[DFT-HSE06] 2H-tungsten diselenide in P63/mmc, O-Mo pair (O_Se–Mo_W) (remark: shallow levels aren't counted): only stable charge state = 0 e
[DFT-HSE06] CuAu-I ordered InGaAs2 in P-4m2, S on As's site next to Te on As's site, an ordered alloy (remark: shallow levels aren't counted): only stable charge state = 2 e